{"formula": "Na3BN2", "sg": "P21/c", "case": "at 300 K", "xc": "r²SCAN", "phonon thermal conductivity in the a direction inside one 100 nm grain [W/(m·K)]": 2.3, "grain-interior phonon thermal conductivity parallel to b at 100 nm grain size [W/(m·K)]": 2.0, "lattice thermal conductivity κL of an individual 100 nm crystallite along the c axis [W/(m·K)]": 2.3}
{"formula": "RhCa", "sg": "Cmcm, no. 63", "xc": "r²SCAN", "volume [A^3/atom]": 20.5}
{"formula": "SrBa3O4", "sg": "Cmmm, no. 65", "xc": "r²SCAN shifted to the HSE06 gap", "long-wavelength limit of the optical refractive index n∞": 1.90, "optical dielectric constant": 3.62, "RI at 589 nm": 1.95, "zero-frequency electronic birefringence Δn(0)": 0.001, "589 nm birefringence": 0.001, "Abbe number": 28}
{"formula": "CdPb2SeTe2", "sg": "I-4m2", "xc": "r²SCAN", "remark": "doubtful", "hole conductivity effective mass (directional harmonic mean) [m_e]": 1.231}
{"formula": "Al3GaNiY", "sg": "Cmcm, no. 63", "xc": "r²SCAN", "shear modulus μ [GPa]": 63.6, "Young's modulus E [GPa]": 157, "Poisson's ratio": 0.23, "ρ_calc [g cm⁻³]": 4.86, "bulk modulus [GPa]": 98.4, "universal anisotropy index (5G_V/GR + KV/KR − 6)": 0.37}
{"formula": "amorphous Se-Sb-S (38 at.% Sb and 5 at.% S, balance Se)", "xc": "r²SCAN+rVV10", "volumetric mass density [g cm⁻³]": 5.150, "average bond length [Å]": 2.630, "ΔE_form [eV per atom]": -0.174}
{"formula": "GaN", "case": "complex of a N vacancy and a Sc substitutional on Ga (V(N)–Sc(Ga))", "xc": "HSE", "complex binding energy for Fermi level at the valence band maximum (energy released on pairing) [eV]": -0.10, "complex binding energy for Fermi level in the middle of the gap (energy released on pairing) [eV]": 0.10, "complex binding energy for Fermi level at the conduction band minimum (energy released on pairing) [eV]": 0.61, "complex binding energy for neutral pair from neutral constituents (energy released on pairing) [eV]": 0.51}
{"formula": "MgCuP", "sg": "Pnma", "case": "Cu vacancy, in the growth that favours it most", "xc": "r²SCAN with HSE06 band edges", "energy of defect formation with the Fermi level at the gap centre [eV]": 0.12}
{"formula": "Sr6Sb3O2", "sg": "I4/mmm, no. 139", "xc": "r²SCAN+rVV10", "shear modulus μ [GPa]": 20.7, "Young's modulus E [GPa]": 53.7, "Poisson's ratio": 0.30, "ρ_calc [g cm⁻³]": 4.68, "bulk modulus [GPa]": 44.8, "universal anisotropy index (5G_V/GR + KV/KR − 6)": 1.1}
{"formula": "SnPbBa", "sg": "P3m1, no. 156", "xc": "r²SCAN", "energy above hull (E_hull) [meV/atom]": 7, "atomization energy per atom [eV per atom]": 3.37, "ρ_calc [g cm⁻³]": 6.92, "formation energy with SOC [eV per atom]": -0.673}
{"formula": "Cu2Sc3Mg", "sg": "P4/mmm, no. 123", "case": "on the lattice of MgSc3Ru2", "xc": "OFR2", "DOS within ~0.2 eV of EF [states/eV per atom]": 0.673}
{"formula": "RuMn2Ba3O9", "sg": "C2/m, no. 12", "xc": "r²SCAN+U", "E_f [eV per atom]": -2.39}
{"formula": "alpha-Al2O3", "sg": "R-3c, no. 167", "case": "complex of an Al vacancy and a Ca substitutional on Al (V(Al)–Ca(Al))", "xc": "r²SCAN", "remark": "Ca_Al–v_Al can rearrange into a lower defect", "charge-state transition level (-2/-3) referenced to the VBM [eV]": 1.36}
{"formula": "Al2TaC2", "sg": "C2/c", "xc": "WC", "remark": "doubtful: it includes the strain energy of another functional's geometry", "E_f [eV per atom]": 0.01}
{"formula": "GaNiV6", "sg": "Pm-3, no. 200", "xc": "r²SCAN", "real relative permittivity (n² − k²) at 633 nm": -12, "dielectric loss factor ε″ at 633 nm wavelength": 32}
{"formula": "Hf2ZnGa3", "sg": "R-3m", "xc": "GGA-PBEsol", "DOS within ~0.2 eV of EF [states/eV per atom]": 0.390, "shear modulus (VRH average) [GPa]": 88.35, "Young's modulus (Voigt–Reuss–Hill average) [GPa]": 216.1, "elastic tensor component C11 [GPa]": 243.2, "elastic tensor component C12 [GPa]": 69.03, "elastic tensor component C13 [GPa]": 71.41}